Computed values

compound; space group; method; remark; result
RbNdW2O8; C2/c; r²SCAN; -; "unit cell volume 674.9 Å³; number of atoms in the cell 48"
NaRhH3; Pm-3m; r²SCAN; -; "cell volume V (Z = 1) 43.10 Å³; volume per atom 8.620 Å³"
Au3CuSn3; R-3; PBEsol; -; "conventional cell volume (hexagonal axes) 899.5 Å³; number of formula units Z 6"
Mn2Zn2N; Cmmm; MACE-MPA-0 (machine-learned potential); not the ground state; "unit cell volume 122.4 Å³; number of formula units Z 2"
Sn3Ge8Si; P3m1; LDA; -; unit-cell volume (12 atoms) 291.2 Å³
Ba2CoTeO6; C2/m; r²SCAN+U; -; "volume of the conventional unit cell (Z = 6) 837.6 Å³; volume per atom 13.96 Å³"
LaRuSi; P4/nmm; BEEF-vdW; -; "cell volume 129.0 Å³; number of formula units Z 2"
Cs2NaCeBr6; Fm-3m; r²SCAN+rVV10; -; "cell volume V 1487 Å³; number of atoms in the cell 40"
Ga5Sb4As; R3m; PBEsol; -; "unit cell volume (hexagonal axes) 821.3 Å³; number of formula units Z 3"
HfAu5Zn4; P4/mmm; MACE-MPA-0 (machine-learned potential); -; "conventional cell volume 168.5 Å³; number of atoms in the cell 10"
YGaCO; R-3m; CHGNet 0.3.0 (machine-learned potential); -; cell volume (hexagonal axes, Z = 6) 338.3 Å³
rock-salt MgSe; Fm-3m; PBE; -; "cell volume V (Z = 4) 167.1 Å³; volume per atom 20.88 Å³"
2H-InAgO2; P63/mmc; r²SCAN-L; -; "cell volume V (8 atoms) 120.1 Å³; volume per atom 15.01 Å³"
Al4BAs5; R3m; HSE06; -; unit-cell volume (hexagonal axes, Z = 3) 633.5 Å³
1T-HfS2; P-3m1; PBE+D3(BJ); doubtful; "cell volume 64.55 Å³; number of formula units Z 1; volume per atom 21.52 Å³"
LiPbAs; P42/mmc; r²SCAN; -; cell volume V (6 atoms) 168.6 Å³